Calculated properties

Compound  Symmetry  Case  Functional  Percentage ratio of third-order to harmonic forces under classical thermal sampling  Four-phonon scattering as a percentage of all scattering of heat-carrying phonons  Coherences' conductivity κ<sub>C</sub> as a percentage of total lattice thermal conductivity
orthorhombic Ba<sub>5</sub>TeSe<sub>4</sub>  Immm  temp. 300 K  r²SCAN+rVV10  19  14  5